DFT results

Formula, Theory, Valence offset (film less substrate) [eV], Conduction offset (film less substrate) [eV]
HfO2(100) (Pca2_1)/ZrO2(100) (Pca2_1) interface, r²SCAN+rVV10 with HSE06 band edges, -0.10, 0.44
CdSe(110) (F-43m)/CaPtO3(110) (Cmcm) interface, r²SCAN+rVV10 with HSE06 band edges, -0.372, -2.09